Simulation summary

triclinic C₄H₁₄N₂O₁₀Te₂V₂ [P1̄]; r2SCAN+U+rVV10; conventional cell volume: 328.4 Å³; number of formula units Z: 1
rhombohedral sodium trichlorostannate [R3m]; r²SCAN; conventional cell volume (hexagonal axes, Z = 3): 498.4 Å³; volume per atom: 33.23 Å³
InAlSe2 [I4/mcm]; PBEsol; conventional cell volume: 396.8 Å³; number of formula units Z: 4
tetragonal TiHfSe₄ [P4̄m2]; PBE; conventional cell volume: 136.9 Å³; number of formula units Z: 1; volume per atom: 22.81 Å³
tetragonal CdBe₂Te₃ [I4/mmm]; HSE06; conventional cell volume: 271.4 Å³; number of formula units Z: 2; volume per atom: 22.62 Å³
tetragonal ScBaSiF [P4/nmm]; SCAN+rVV10; conventional cell volume (Z = 2): 197.9 Å³; volume per atom: 24.74 Å³
monoclinic V₂Sc₂As₃PO₁₆ [Cm]; PET-OMat-S (machine-learned potential); conventional cell volume: 599.6 Å³; number of formula units Z: 2
RuBi [Pnma]; r²SCAN; conventional cell volume: 164.6 Å³; number of formula units Z: 4
monoclinic TaBiBa₂O₆; r²SCAN; conventional cell volume: 316.1 Å³; number of atoms in the cell: 20; volume per atom: 15.80 Å³
Nb3Cu2AuZn6 [Cmmm]; r2SCAN+SOC; conventional cell volume: 353.1 Å³; number of formula units Z: 2
orthorhombic Ti₂CdO₅ [Cmcm]; r²SCAN; conventional cell volume (Z = 4): 465.9 Å³; volume per atom: 14.56 Å³
cubic Tc₂MoHf [Fm3̄m]; r²SCAN; conventional cell volume: 254.9 Å³; number of formula units Z: 4; volume per atom: 15.93 Å³
trigonal SnAl₂Pd₉ [P3̄m1]; TM; conventional cell volume: 178.3 Å³; number of formula units Z: 1
tetragonal Zn₃La₂Sc [P4/mmm]; r²SCAN; conventional cell volume (6 atoms): 140.6 Å³
monoclinic AlBeZn₃AsS₄ [P2₁]; r²SCAN; conventional cell volume (20 atoms): 381.2 Å³; volume per atom: 19.06 Å³
Nb4Zr2C3 [C2/m]; PBE; conventional cell volume: 270.7 Å³; number of atoms in the cell: 18
scheelite-type hafnium germanate; PET-OMAD-S (machine-learned potential); conventional cell volume: 245.3 Å³; number of atoms in the cell: 24
Ho2Pd2Pb [P4/mbm]; r²SCAN; conventional cell volume (10 atoms): 219.0 Å³
B4 magnesium monosulfide; HSE06; conventional cell volume: 90.75 Å³; number of atoms in the cell: 4
tetragonal ZnRhTi [P4/mmm]; PBE; conventional cell volume (Z = 2): 88.56 Å³
tetragonal WTeCrMoSe₁₂ [P4]; PET-OMAD-S (machine-learned potential); conventional cell volume: 474.5 Å³; number of atoms in the cell: 16
monoclinic SnAgSiSe₄ [C2]; MACE-MPA-0 (machine-learned potential); conventional cell volume: 418.1 Å³; number of formula units Z: 2; volume per atom: 29.86 Å³
trigonal Sn₂MnTm₆S₁₄ [P3]; r²SCAN; conventional cell volume: 489.4 Å³; number of atoms in the cell: 23
tetragonal gadolinium orthovanadate [I4₁/amd]; revPBE; conventional cell volume (24 atoms): 345.1 Å³
half-Heusler PtTiGe; r²SCAN; conventional cell volume (Z = 4): 210.2 Å³
tetragonal WCo₂Ge₃ [P4̄m2]; PBEsol; conventional cell volume: 87.13 Å³; number of formula units Z: 1
zinc-blende GaP [F-43m]; PBEsol, at 300 K with vibrations, on the crystal relaxed again in that; conventional cell volume: 162.0 Å³; number of atoms in the cell: 8; volume per atom: 20.25 Å³
monoclinic C₁₃H₁₃NOS [Pc]; r2SCAN+rVV10; conventional cell volume (Z = 2): 541.7 Å³
trigonal SnCd₅S₄Te₂ [P3m1]; PBEsol; conventional cell volume: 348.0 Å³; number of formula units Z: 1
tetragonal Pt₂FeMg [P4/mmm]; rVV10; conventional cell volume: 60.98 Å³; number of atoms in the cell: 4
monoclinic WCoMg₂O₆ [C2/m]; r2SCAN+U; conventional cell volume (Z = 6): 684.6 Å³; volume per atom: 11.41 Å³
rhombohedral ordered RuSn₀.₂₅Si₀.₇₅ [R3]; r2SCAN+rVV10; conventional cell volume (hexagonal axes, 24 atoms): 338.1 Å³; volume per atom: 14.09 Å³